When CuAl5Se8 in C2 is calculated with r²SCAN, the powder d_eff is 8.22 pm/V, the max. d_SHG (all polarizations parallel) is 12.9 pm/V and the Miller's delta is 0.070 pm/V.
When BZBP in Pmn2_1 is calculated with r²SCAN, the powder d_eff is 0.69 pm/V, the max. d_SHG (all polarizations parallel) is 1.11 pm/V and the Miller's delta is 0.105 pm/V.
We ran r²SCAN on Sn6SiO8 in F-43m and found that its powder d_eff is 8.09 pm/V, its max. d_SHG (all polarizations parallel) is 11.1 pm/V, its real part of the refractive index is 2.24 and its Miller's delta is 0.125 pm/V.
We ran r²SCAN on barium tetragermanate in P321 and found that its powder d_eff is 0.20 pm/V, its max. d_SHG (all polarizations parallel) is 0.29 pm/V and its Miller's delta is 0.018 pm/V.
When MgGeF4 in C2 is calculated with r²SCAN, the powder d_eff is 0.57 pm/V, the max. d_SHG (all polarizations parallel) is 1.14 pm/V and the Miller's delta is 0.205 pm/V.
We ran r²SCAN on Ag2SnSiS4 in Pmn21 and found that its powder d_eff is 10.7 pm/V, its max. d_SHG (all polarizations parallel) is 21.4 pm/V and its Miller's delta is 0.046 pm/V.
When CuBO2 in I-42d is calculated with r²SCAN, the powder d_eff is 1.67 pm/V, the max. d_SHG (all polarizations parallel) is 2.28 pm/V and the Miller's delta is 0.046 pm/V.
When Sc2VO8As in I-4m2 is calculated with r²SCAN, the powder d_eff is 1.07 pm/V, the max. d_SHG (all polarizations parallel) is 1.46 pm/V and the Miller's delta is 0.031 pm/V.
We ran r²SCAN on wurtzite lithium iodide and found that its powder d_eff is 0.14 pm/V, its max. d_SHG (all polarizations parallel) is 0.17 pm/V and its Miller's delta is 0.016 pm/V.
When CaZn3O4 in Cm is calculated with r²SCAN, the powder d_eff is 4.23 pm/V, the max. d_SHG (all polarizations parallel) is 8.25 pm/V and the Miller's delta is 0.155 pm/V.
When BiSr4NTe in I4mm is calculated with r²SCAN, the powder d_eff is 16.7 pm/V, the max. d_SHG (all polarizations parallel) is 20.0 pm/V and the Miller's delta is 0.070 pm/V.
We ran r²SCAN on ordered Ga0.75Al0.25Sb in P-43m and found that its powder d_eff is 195 pm/V, its max. d_SHG (all polarizations parallel) is 267 pm/V, its real part of the refractive index is 3.694 and its Miller's delta is 0.097 pm/V.